First-principles data

Compound & Space group & System & Theory & Remark & O vacancy's donor level below the conduction-band bottom [eV] \\
\hline
La5Nd3O12 & P3m1 & O vacancy & r²SCAN, against HSE06's band edges & 4f levels left out & 0.99 \\